Computed values

Within DFT (LDA), AlB₃P₄ in Imm2, #44 is found to have a cell volume (16 atoms) of 270.4 Å³.

Within DFT (r2SCAN), ordered Zn₀.₂Cd₀.₈S₀.₄Te₀.₆ in Cm, #8 is found to have a volume of the unit cell (20 atoms) of 595.5 Å³.

Within DFT (r2SCAN), KAl₂H₇ in P-1, #2 is found to have a conventional cell volume (Z = 1) of 112.0 Å³.

Within DFT (PBEsol), BaRhCu₂ in R-3m, #166 is found to have a volume of the unit cell (hexagonal axes, Z = 3) of 251.2 Å³ and a volume per atom of 20.94 Å³.

Within DFT (r2SCAN), SrAu₁₀Zn₂ in Fmmm, #69 is found to have a unit-cell volume (52 atoms) of 975.0 Å³ and a volume per atom of 18.75 Å³.

Within EAM (force field), Ni₃Fe in Fm-3m, #225 is found to have a conventional cell volume of 172.7 Å³ and a number of atoms in the cell of 16.

SrZnTe₂ in P4₂/mmc, #131 was studied in DFT (r2SCAN), where its unit-cell volume equals 248.8 Å³ and its number of atoms in the cell equals 8.

NaLiTaVO₆ in R3, #146 was studied in PET-MAD-S 1.6 (machine-learned potential), where its unit cell volume (hexagonal axes) equals 318.5 Å³ and its number of formula units Z equals 3.

InMoS₂ in P-6m2, #187 was studied in DFT (PBEsol), where its unit cell volume equals 78.40 Å³, its number of atoms in the cell equals 4 and its volume per atom equals 19.60 Å³.

Cr₅S₈ in C2/m, #12 was studied in DFT (r2SCAN), where its unit-cell volume equals 451.4 Å³ and its number of formula units Z equals 2.

molybdenum in Im-3m, #229 was studied in PBE+rVV10L, where its conventional cell volume equals 31.32 Å³, its number of atoms in the cell equals 2 and its volume per atom equals 15.66 Å³.

BaCaCo5Ge4 in Cm was studied in DFT (PBEsol), where its cell volume equals 374.3 Å³ and its number of atoms in the cell equals 22.